GeSe2 [Fdd2, orthorhombic], Br_Se defect, site 16b at 0.09 0.23 0.09 by r2SCAN+rVV10 with HSE06 band edges → 300 K emission peak width (FWHM) for capture of a VBM hole by the 0 charge state 0.47 eV
LiNbGa2 [P4/mmm] by DFT (r2SCAN) → calculated energy band gap 0.0 eV